Computed values

compound  space group  system  functional  largest persistent on-site moment along one axis in the paramagnetic DMFT solution [Bohr magnetons]
TiVO4  C2221  double counting: following, kelvin: 600  r2SCAN+DMFT at 600 K, paramagnetic  0.98